DFT results

When NiAs2O6 (P-31m, trigonal) is calculated with r2SCAN+U, the conventional cell volume (Z = 1) is 87.84 Å³ and the volume per atom is 9.760 Å³.

When ZnCd4SeTe4 (Cm, monoclinic) is calculated with Stillinger-Weber (force field), the volume of the unit cell is 629.3 Å³ and the number of formula units Z is 2.

We ran PBEsol on Al3CuCo3W (P4mm, tetragonal) and found that its unit cell volume is 100.2 Å³ and its number of atoms in the cell is 8.

When Co2TiSnO6 (R3) is calculated with PBE, the unit cell volume (hexagonal axes, 30 atoms) is 331.6 Å³.